Computed values

* Bi1 Hg2 Rb2 (Immm, No. 71): r2SCAN+rVV10 C_abs/V of a small sphere in water (400–700 nm) 17 μm²/μm³, C_abs/V of a small sphere in water (700–1350 nm) 7.9 μm²/μm³
* Ag1 Ca2 Ir1 (P4/mmm, No. 123): DFT (r2SCAN) average Ca Bader charge 1.30 e, average Ir Bader charge -1.69 e, average Ag Bader charge -0.91 e
* Ti2VMo2 (R-3m): DFT (r2SCAN) (remark: the magnetic order is undecided) total magnetic moment per atom 0.1 Bohr magnetons per atom
* La4 Pt1 Se1 Te2 (P2/m, No. 10): hybrid DFT (HSE06) calculated electronic band gap 0.0 eV